* yttrium oxide (R-3c, no. 167), temperature: 300, grain: 20: r2SCAN meta-GGA lattice thermal conductivity in its best direction at 300 K by the Boltzmann equation in r2SCAN 13.74 W/(m K), mean lattice thermal conductivity with one isotope of each element at 300 K by the Boltzmann equation in r2SCAN 13.36 W/(m K), share of the heat-carrying phonons' scattering that is by four-phonon collisions at 300 K by the Boltzmann equation in r2SCAN 3.3 %, free path beyond which half of the heat is carried at 300 K by the Boltzmann equation in r2SCAN 92.7 nm, lattice thermal conductivity along a at 300 K by the Boltzmann equation in r2SCAN 13.74 W/(m K), lattice thermal conductivity along b at 300 K by the Boltzmann equation in r2SCAN 13.74 W/(m K); vs experiment: Y2O3 (cubic, Ia-3): thermal conductivity = 14 W/(m K) (polycrystal, 300 K)
* TbMoO4Cl (C2/m): r2SCAN meta-GGA lattice thermal conductivity in its best direction at 300 K by the Boltzmann equation in r2SCAN 2.41 W/(m K)
* SnGeO4 (Cmmm, no. 65), temperature: 300: r2SCAN meta-GGA lattice thermal conductivity in its best direction at 300 K by the Boltzmann equation in r2SCAN 37.96 W/(m K), mean lattice thermal conductivity with one isotope of each element at 300 K by the Boltzmann equation in r2SCAN 34.30 W/(m K), share of the heat-carrying phonons' scattering that is by four-phonon collisions at 300 K by the Boltzmann equation in r2SCAN 3.7 %, free path beyond which half of the heat is carried at 300 K by the Boltzmann equation in r2SCAN 66.3 nm, lattice thermal conductivity along a at 300 K by the Boltzmann equation in r2SCAN 34.72 W/(m K), lattice thermal conductivity along b at 300 K by the Boltzmann equation in r2SCAN 26.26 W/(m K)
* Tl2PdAs4Se8 (P-1, no. 2), temperature: 300: r2SCAN+rVV10 lattice thermal conductivity in its best direction at 300 K by the Boltzmann equation in r2SCAN 0.55 W/(m K), mean lattice thermal conductivity with one isotope of each element at 300 K by the Boltzmann equation in r2SCAN 0.39 W/(m K), share of the heat-carrying phonons' scattering that is by four-phonon collisions at 300 K by the Boltzmann equation in r2SCAN 17.2 %, free path beyond which half of the heat is carried at 300 K by the Boltzmann equation in r2SCAN 6.1 nm, lattice thermal conductivity along a at 300 K by the Boltzmann equation in r2SCAN 0.55 W/(m K), lattice thermal conductivity along b at 300 K by the Boltzmann equation in r2SCAN 0.32 W/(m K)